First-principles data

- Sr2SnSeS3 (Ama2), holes: HSE06 + spin-orbit coupling maximum PF/τ at 300 K 7.1 ×10¹⁰ W/(m K² s), maximum PF/τ at 600 K 13 ×10¹⁰ W/(m K² s), maximum PF/τ at 900 K 15 ×10¹⁰ W/(m K² s)
- trigonal antimony(III) telluride (No. 164), CB electrons: r2SCAN + spin-orbit coupling (remark: The undoped crystal's own electrons and holes change the coefficient by 10 μV/K or more up to 10¹⁸ per cm³ at 300 K, up to 10¹⁹ at 600 K and up to 10²⁰ at 900 K, and the second set's often at heavier doping and lower temperature too. Those values hang on the gap, and on giving electrons and holes the same relaxation time. r2SCAN usually makes a gap too narrow. HSE06 gives these bands a gap of 0.16 eV) maximum PF/τ at 300 K with a Seebeck coefficient of at least 100 μV/K in magnitude 5.4 ×10¹⁰ W/(m K² s)
- 1T-platinum diselenide (No. 164), free holes: HSE06 + spin-orbit coupling maximum PF/τ at 300 K 4.4 ×10¹⁰ W/(m K² s), maximum PF/τ at 600 K 16 ×10¹⁰ W/(m K² s), maximum PF/τ at 900 K 31 ×10¹⁰ W/(m K² s)
- orthorhombic Ge2K2O6Zn (No. 20), CB electrons: r2SCAN + spin-orbit coupling maximum PF/τ at 300 K 2.7 ×10¹⁰ W/(m K² s), maximum PF/τ at 600 K 7.4 ×10¹⁰ W/(m K² s), maximum PF/τ at 900 K 14 ×10¹⁰ W/(m K² s)
- scheelite-type silver metaperiodate, CB electrons: r2SCAN + spin-orbit coupling (remark: The undoped crystal's own electrons and holes change the coefficient by 10 μV/K or more up to 10¹⁹ per cm³ at 600 K and up to 10¹⁹ at 900 K, and the second set's often at heavier doping and lower temperature too. Those values hang on the gap, and on giving electrons and holes the same relaxation time. r2SCAN usually makes a gap too narrow. HSE06 gives these bands a gap of 1.62 eV) maximum PF/τ at 300 K 2.5 ×10¹⁰ W/(m K² s), maximum PF/τ at 600 K 6.8 ×10¹⁰ W/(m K² s), maximum PF/τ at 900 K 12 ×10¹⁰ W/(m K² s)
- Ba2BN2F (Pnma), holes: r2SCAN + spin-orbit coupling maximum PF/τ at 300 K 9.6 ×10¹⁰ W/(m K² s), maximum PF/τ at 600 K 20 ×10¹⁰ W/(m K² s)
- orthorhombic Ag2SeSnTe2 (No. 36), CB electrons: HSE06 + spin-orbit coupling maximum PF/τ at 300 K with a Seebeck coefficient of at least 100 μV/K in magnitude 1.0 ×10¹⁰ W/(m K² s), maximum PF/τ at 600 K with a Seebeck coefficient of at least 100 μV/K in magnitude 2.9 ×10¹⁰ W/(m K² s), maximum PF/τ at 900 K with a Seebeck coefficient of at least 100 μV/K in magnitude 12 ×10¹⁰ W/(m K² s)
- triclinic Ag5AsSe4 (No. 1), CB electrons: r2SCAN + spin-orbit coupling (remark: The undoped crystal's own electrons and holes change the coefficient by 10 μV/K or more up to 10¹⁸ per cm³ at 900 K, and the second set's often at heavier doping and lower temperature too. Those values hang on the gap, and on giving electrons and holes the same relaxation time. r2SCAN usually makes a gap too narrow. HSE06 gives these bands a gap of 1.52 eV) maximum PF/τ at 300 K with a Seebeck coefficient of at least 100 μV/K in magnitude 6.4 ×10¹⁰ W/(m K² s)